DFT results

Sn$_2$TeS in P2$_1$/m, no. 11 by r2SCAN → total spin moment 0.00 μB per formula unit